hybrid DFT (HSE06) predicts that BiCuSCl2 [Cmcm] has a magnetic moment per formula unit of 0.00 μB. DFT-PBE predicts that TiTaRu2 [Fm-3m] has a magnetic moment per formula unit of 0.00 μB. DFT (r2SCAN) predicts that PmScSiO5 [C2/c, monoclinic] (remark: 4f moments left out) has a magnetic moment per formula unit of 0.00 μB. DFT (r2SCAN) gives Co2AgNi5 [P2, monoclinic] (remark: another spin order may be lower) a magnetic moment per formula unit of 7.07 μB. LDA (VWN) gives GdMn2Ge2 [I4/mmm, tetragonal] (remark: other calculations of this phase find no net moment) a magnetic moment per formula unit of 10.87 μB. DFT (r2SCAN) predicts that Ti3Ir [Fm-3m, cubic] (remark: not the ground state) has a magnetic moment per formula unit of 2.82 μB. DFT (r2SCAN) gives Sc2Co2Si [Immm] a magnetic moment per formula unit of 0.97 μB. DFT (r2SCAN) predicts that W17O47 [P2/m, monoclinic] has a magnetic moment per formula unit of 0.00 μB. DFT (r2SCAN) predicts that Hf3Zr2Pb2C4 [R-3m] has a magnetic moment per formula unit of 0.00 μB. DFT (r2SCAN) predicts that K5AgBi2 [P6_3/mmc, hexagonal] has a magnetic moment per formula unit of 0.00 μB. DFT (r2SCAN) gives Ta3Al [Pm-3n, cubic] a magnetic moment per formula unit of 0.00 μB. r²SCAN+U gives AgCoF3 [Cmmm, orthorhombic] a magnetic moment per formula unit of 0.00 μB. vdW-DF2 predicts that NaFeO6I [P312, trigonal] has a magnetic moment per formula unit of 2.00 μB. DFT (r2SCAN) predicts that La2O2(O2) [C2/m] has a magnetic moment per formula unit of 0.00 μB. hybrid DFT (HSE06) predicts that Mn2PdGe [P4/mmm] (remark: other calculations of this phase find no net moment) has a magnetic moment per formula unit of 8.49 μB. DFT (r2SCAN) gives MoH [Fm-3m] a magnetic moment per formula unit of 0.00 μB. PBEsol+SOC gives ScNbMnFe [P4_2/mmc, tetragonal] a magnetic moment per formula unit of 0.43 μB. DFT-PBEsol gives iron digermanide [P4/mmm, tetragonal] (remark: the magnetic order is undecided) a magnetic moment per formula unit of 0.15 μB. r²SCAN+rVV10 gives LaSn2 [Cmmm] a magnetic moment per formula unit of 0.00 μB. r²SCAN+rVV10 gives VTcCl6 [P31m] a magnetic moment per formula unit of 0.00 μB. PBE+U predicts that La8Ni3MnO17 [C2, monoclinic] (remark: another spin order may be lower) has a magnetic moment per formula unit of 9.0 μB. DFT-PBE gives RuCo [Pm-3m, cubic] (remark: another spin order may be lower) a magnetic moment per formula unit of 1.56 μB. DFT-PBEsol predicts that Sr2HoBiO6 [P21/c] (remark: 4f moments left out) has a magnetic moment per formula unit of 0.00 μB. r²SCAN+U gives Li2Ti3O6 [Fdd2] a magnetic moment per formula unit of 2.00 μB.